Computed values

Q: What does r2SCAN meta-GGA give for the (010) surface of Ca2RuIrGe2 (Ibam) (ending in Ca over Ge)?
A: The Ca surface-atom displacement along the outward normal, referenced to the slab center is -0.03 angstrom.

Q: What does r2SCAN+U give for Fe2MoO6 (R3m)?
A: The largest atom-resolved magnetic moment is 3.84 μB, the magnetisation μ_0M is 0.00 T and the ferromagnetic stabilization energy relative to the lowest competing magnetic order is -196 meV per magnetic atom.

Q: What does GAM give for monoclinic AgGaOS (P21/c)?
A: The volume per atom is 20.1 A^3/atom.

Q: What does r2SCAN meta-GGA give for tetragonal Ta8Tc (I4/mmm)?
A: The L* value is 75, the CIELAB a* is 1, the CIE b* is -3 and the colour coordinate C* (CIELAB) is 3.

Task: estimate the r2SCAN+rVV10 result for monoclinic CH3NH3AsO2·H2O (P21).
Answer: single-crystal elastic constant C44 8.4 GPa, single-crystal elastic constant C55 8.1 GPa, single-crystal elastic constant C66 17.6 GPa, single-crystal elastic constant C15 1.7 GPa, single-crystal elastic constant C25 0.6 GPa and single-crystal elastic constant C35 -1.0 GPa

Task: estimate the RPA@r2SCAN result for tetragonal YNi2SiP (I4mm).
Answer: enthalpy of formation -0.95 eV per atom

Task: estimate the r2SCAN+rVV10 result for I4/mcm Pt3Ge(112) on P-4m2 Si3Ge(112) [diamond structure (110)].
Answer: minimum interfacial distance 2.33 angstrom and potential step due to the interface dipole 0.38 eV

Q: What does r2SCAN meta-GGA give for hexagonal BaZnSn (P63/mmc)?
A: The shear modulus μ is 29.1 GPa, the Young's modulus (Y) is 70.2 GPa, the Poisson's ratio is 0.20, the calculated density is 5.61 g/cm3, the bulk modulus is 38.8 GPa and the universal anisotropy index A^U is 0.26.

Q: What does r2SCAN meta-GGA give for δ-TaN (Fm-3m)?
A: The L* value is 96, the CIELAB a* is 2, the CIE b* is 0.00 and the colour coordinate C* (CIELAB) is 2.

Q: What does rev-vdW-DF2 give for rhombohedral Pd2RhSe4 (R-3m)?
A: The volume per atom is 19.4 A^3/atom.

Task: estimate the r2SCAN meta-GGA result for Rh2Pt5Cu2 (C2/m).
Answer: calculated electronic band gap 0.00 eV

Task: estimate the r2SCAN meta-GGA result for tetragonal La2ScCu2 (P4/mbm).
Answer: La-5d N(E_F) per eV per La atom 1.24, La-4f N(E_F) per eV per La atom 0.15, Sc-3d N(E_F) per eV per Sc atom 1.10 and Cu-3d N(E_F) per eV per Cu atom 0.070

Task: estimate the r2SCAN meta-GGA result for trigonal Hf2Ni3CuGa2 (P3m1).
Answer: density of states at the Fermi energy including spin-orbit interaction 0.29 per eV per atom

Task: estimate the HSE06 hybrid DFT result for triclinic Na2AgSrF8 (P-1).
Answer: calculated electronic band gap 1.51 eV

Task: estimate the HSE06+D3 result for orthorhombic Be2PoTe (Pna21).
Answer: calculated smallest valence-to-conduction band separation at the same k-point 2.55 eV, bandgap calculated with spin–orbit coupling (SOC) 1.91 eV and calculated density 6.58 g/cm3

Task: estimate the r2SCAN+U+rVV10 result for V2IBr3 (C2/m).
Answer: I-site V_zz -0.69 ×10²¹ V/m², η_Q(I) 0.66, unsigned quadrupole coupling constant (QCC) of I 11.5 MHz and max. NQR freq. (I) 3.23 MHz

Task: estimate the HSE06 hybrid DFT result for triclinic C20H40CuN6O6 (P-1).
Answer: maximum absolute local magnetic moment on Cu (atomic-sphere integration) 0.67 μB

Q: What does r2SCAN meta-GGA give for Sr2HfTiO6 (Fm-3m)?
A: The volume per atom is 12.9 A^3/atom.

Q: What does r2SCAN + spin-orbit coupling give for Fe6CoIr (P4/mmm)?
A: The μ_orb of Co (spins ∥ c) is 0.071 μB and the orbital moment of Co for a-axis magnetisation is 0.071 μB.

Task: estimate the r2SCAN meta-GGA result for cubic Sr2Pd6Ge (Fm-3m).
Answer: g(E_F) 0.35 per eV per atom

Task: estimate the DFT-LDA result for rock-salt HoN.
Answer: enthalpy of formation -2.09 eV per atom
Experimentally, HoN (Fm-3m) has a formation enthalpy of -356 kJ/mol, or -1.84 eV/atom (rock salt).

Q: What does r2SCAN meta-GGA give for Sr2AgAu7 (P-4m2)?
A: The small-sphere absorption in water over the 400–700 nm range is 30 μm²/μm³ and the small-sphere absorption in water over the 700–1350 nm range is 6.7 μm²/μm³.

Q: What does r2SCAN meta-GGA give for Vac_{Ni}^{×} in tetragonal Ni5PtZn2 (I4/mmm)?
A: The M_tot(with vacancy) − M_tot(pristine) is -0.39 μB.

Q: What does AM05 give for Va_{V}^{×} (next to 1 Ti and 13 V) in rhombohedral TiV7 (R-3m) (32-atom supercell)?
A: The density of electronic states g(E) within roughly 0.4 eV on either side of the Fermi level is 1.541 states/eV per atom.

Task: estimate the r2SCAN+rVV10 result for orthorhombic Ca2GeO4(101) grown on cubic Rb2SnCl6(111), fit 2.
Answer: separation work 0.540 J m-2, minimum interfacial distance 2.75 angstrom and potential step due to the interface dipole -0.289 eV

Task: estimate the r2SCAN meta-GGA result for monoclinic Pr(HF)(BF4)2F (P21/m).
Answer: wavenumber of the highest-lying longitudinal polar phonon 3342 cm⁻¹

Task: estimate the r2SCAN meta-GGA result for URhGa (P-62m).
Answer: density of electronic states g(E) within roughly 0.4 eV on either side of the Fermi level 1.033 states/eV per atom, spin polarization near the Fermi level 43.29 % and largest on-site spin moment 2.100 μB

Q: What does HSE06 + spin-orbit coupling give for Ag3BiCd2O6 (C2/m)?
A: The relaxation-time-normalized electrical conductivity of the undoped crystal at 600 K is 0.0076 ×10¹⁸ per Ω m s and the relaxation-time-normalized electrical conductivity of the undoped crystal at 900 K is 0.15 ×10¹⁸ per Ω m s.

Task: estimate the r2SCAN+rVV10 result for monoclinic CsAuPSe2S (C2/m).
Answer: mean atoms-in-molecules (AIM) charge on Cs 0.82 e, mean atoms-in-molecules (AIM) charge on Au -0.04 e, mean atoms-in-molecules (AIM) charge on P 0.86 e, mean atoms-in-molecules (AIM) charge on Se -0.35 e and mean atoms-in-molecules (AIM) charge on S -0.95 e

Q: What does HSE06 hybrid DFT give for V3InC2 (P63/mmc)?
A: The density of electronic states g(E) within roughly 0.4 eV on either side of the Fermi level is 0.442 states/eV per atom.

Q: What does r2SCAN+rVV10 with HSE06 band edges give for hexagonal Ru(10-11)/cubic ZnS(110) (remark: this method failed a lab check: a barrier's change between two metals on one substrate)?
A: The Schottky barrier height for electrons is 0.867 eV and the Schottky barrier height for holes is 2.54 eV.

Q: What does r2SCAN meta-GGA give for tetragonal Y5Ni2Cu (I4/mcm)?
A: The g(E_F) is 1.10 per eV per atom.